DFT results

Q: What does r2SCAN meta-GGA give for a neutral Mg vacancy in wolframite-type MgWO4 in P2/c (Mg-rich)?
A: The ΔM_net is 0.0 Bohr magnetons.

Task: estimate the r2SCAN+U result for V_Co⁰ in monoclinic BaCoP₂O₈ in C2/m, monoclinic (Co-rich).
Answer: ΔM_net 3 Bohr magnetons

Task: estimate the r2SCAN meta-GGA result for V_C⁰ in rhombohedral Al₄C₃ in R-3m, rhombohedral (Wyckoff position 6c at (0, 0, 0.22), C-rich limit).
Answer: ΔM_net 0.0 Bohr magnetons